First-principles data

When Cl6CuPb2 (No. 14) is calculated with r²SCAN+U+rVV10, the volume magnetization μ0M is 0.053 T. When 1L WS2 in contact with Pd(100) is calculated with r²SCAN+rVV10 with HSE06 band edges (remark: this method failed a lab check: a barrier's change between two contacts, against spectra), the electron injection barrier is 1.083 eV and the hole injection barrier is 0.983 eV. When Mg3In2Ga2 (C2/m) is calculated with DFT-r2SCAN, the electronic density of states at the Fermi level N(EF) is 0.36 per eV per atom. When Y3Ir2Ge4 (C2/m) is calculated with DFT-r2SCAN, the λ at the reflectance dip is 410 nm and the reflectivity at the dip is 41 %. We ran DFT-r2SCAN on a (010) slab of lanthanum(III) molybdate (La2Mo3O12) (No. 15) and found that its surface energy γ is 0.48 J/m2. When NiSZr3 (No. 62) is calculated with DFT-r2SCAN, the ħω_p (intraband, unscreened) is 2.68 eV, the lowest unscreened intraband plasma energy over electric-field directions is 1.55 eV, the ħω of the lowest plasmon is 17.96 eV, the fraction of incident sunlight absorbed by an opaque specimen is 43 %, the luminous transmittance T_lum for a 10 nm thin film is 24 % and the spectral extent of optical hyperbolicity is 0.00 eV. We ran r²SCAN+rVV10 on C12H32Cl2CuN4O8 (No. 2) and found that its density-of-states mass of conduction electrons is 9.6 mₑ, its conduction band effective density of states Nc at 300 K is 7.5e+20 per cm³, its energy distance to the next-lowest conduction band with the same spin orientation is 3.09 eV, its E_CBM(opposite spin) − E_CBM is 3.08 eV, its hole effective mass is 40 mₑ and its mdh* is 10 mₑ. We ran r²SCAN+rVV10 on Bi2HgSn2 (No. 12) and found that its plasma frequency is 7.54 eV, its square root of the mean-square Fermi velocity is 11.2 ×10⁵ m/s, its ρ0λ product is 10.3 ×10⁻¹⁶ Ω m², its minimum plasma frequency is 7.06 eV, its maximum plasma frequency is 8.24 eV and its electrical resistivity times electron mean free path (ρ·λ) for transport along the best axis is 9.05 ×10⁻¹⁶ Ω m².